Simulation summary

Fm-3m ThO2(111) on Fm-3m BaSe(100) | r²SCAN+rVV10 with HSE06 band edges | valence offset (film less substrate) -2.10 eV | conduction offset (film less substrate) 1.27 eV